Q: What does DFT-r2SCAN give for orthorhombic Na$_{2}$InO$_{2}$F (Pmmn)?
A: The minimum In–O interatomic distance is 2.12 Å and the minimum Na–F interatomic distance is 2.27 Å.

Q: What does DFT-r2SCAN give for tetragonal ordered Ni$_{2}$Ge$_{0.5}$Si$_{0.5}$ (P4mm)?
A: The minimum Ni–Si interatomic distance is 2.22 Å and the minimum Ni–Ge interatomic distance is 2.28 Å.

Task: estimate the DFT-r2SCAN result for hexagonal Mg$_{6}$PtBi$_{2}$ (P$\bar{6}$2m).
Answer: minimum Mg–Pt interatomic distance 2.71 Å and minimum Mg–Bi interatomic distance 3.00 Å

Q: What does DFT-r2SCAN give for tetragonal Sc$_{5}$Mg$_{2}$Cu$_{2}$In (P4/mbm)?
A: The minimum Sc–Cu interatomic distance is 2.61 Å, the minimum Sc–In interatomic distance is 3.02 Å and the minimum Mg–Cu interatomic distance is 3.18 Å.

Task: estimate the DFT-r2SCAN result for cubic ScCoNiIn (F$\bar{4}$3m).
Answer: minimum Co–In interatomic distance 2.71 Å, minimum Sc–Co interatomic distance 2.71 Å and minimum Sc–Ni interatomic distance 2.71 Å

Q: What does DFT-r2SCAN give for tetragonal Ca$_{2}$NiRuSi$_{2}$ (P$\bar{4}$m2)?
A: The minimum Ni–Si interatomic distance is 2.37 Å, the minimum Ru–Si interatomic distance is 2.37 Å and the minimum Ca–Si interatomic distance is 3.04 Å.

Q: What does r²SCAN+rVV10 give for hexagonal Y$_{6}$CrTe$_{2}$ (P$\bar{6}$2m)?
A: The minimum Y–Cr interatomic distance is 2.92 Å and the minimum Y–Te interatomic distance is 3.19 Å.

Q: What does DFT-r2SCAN give for orthorhombic CrRh$_{3}$Ga$_{2}$ (Cmmm)?
A: The minimum Rh–Ga interatomic distance is 2.54 Å and the minimum Cr–Rh interatomic distance is 2.64 Å.

Task: estimate the r²SCAN+U+rVV10 result for trigonal Mn$_{3}$SeI$_{7}$ (P3m1).
Answer: minimum Mn–Se interatomic distance 2.57 Å and minimum Mn–I interatomic distance 2.83 Å

Task: estimate the DFT-r2SCAN result for CeZnPO (R-3m).
Answer: minimum Ce–O interatomic distance 2.39 Å and minimum Zn–P interatomic distance 2.41 Å

Task: estimate the DFT-r2SCAN result for orthorhombic Ba$_{5}$Pt$_{2}$In (Immm).
Answer: minimum Ba–Pt interatomic distance 3.17 Å and minimum Ba–In interatomic distance 3.93 Å

Task: estimate the DFT-r2SCAN result for orthorhombic CaY$_{2}$O$_{4}$ (Pnma).
Answer: minimum Y–O interatomic distance 2.17 Å and minimum Ca–O interatomic distance 2.47 Å

Q: What does DFT-r2SCAN give for orthorhombic La$_{2}$Ni$_{2}$Al (Immm)?
A: The minimum Ni–Al interatomic distance is 2.57 Å and the minimum La–Ni interatomic distance is 2.95 Å.

Task: estimate the DFT-r2SCAN result for orthorhombic WNi$_{5}$Pt$_{6}$ (Immm).
Answer: minimum Ni–Pt interatomic distance 2.61 Å and minimum W–Ni interatomic distance 2.65 Å

Q: What does r²SCAN+rVV10 give for ReBr5 (P-1)?
A: The minimum Re–Br interatomic distance is 2.40 Å.

Q: What does DFT-r2SCAN give for tetragonal ordered Fe$_{3}$Ge$_{0.5}$Si$_{0.5}$ (P4/mmm)?
A: The Fe–Fe nearest-neighbor distance is 2.54 Å, the minimum Fe–Si interatomic distance is 2.54 Å and the minimum Fe–Ge interatomic distance is 2.57 Å.